Y2NiPd3In2 (P-4m2); r2SCAN meta-GGA; volume of the conventional unit cell (8 atoms): 149.6 Å³
carborundum (SiC) (Ama2); MACE-MPA-0 (machine-learned potential); volume of the conventional unit cell (Z = 8): 175.7 Å³; volume per atom: 10.98 Å³
ScHfN (P-6m2); r2SCAN-L; unit-cell volume: 92.32 Å³; number of atoms in the cell: 6; volume per atom: 15.39 Å³
Zr2AuZn (Cmmm); MS-PBEl; cell volume V: 151.6 Å³; number of atoms in the cell: 8; volume per atom: 18.95 Å³
AgMo(PO4)F2 (P2_1/m); r2SCAN+rVV10; unit-cell volume: 231.5 Å³; number of atoms in the cell: 18
FeGa4 (P4/mmm); MS1 (remark: doubtful); unit cell volume: 83.60 Å³; number of formula units Z: 1
Zn3WN4 (I-42m); r2SCAN+D3(BJ)+SOC; volume of the unit cell: 192.1 Å³; number of atoms in the cell: 16
Zr2WSi2 (P4/mbm); r2SCAN meta-GGA; unit cell volume (Z = 2): 170.3 Å³; volume per atom: 17.03 Å³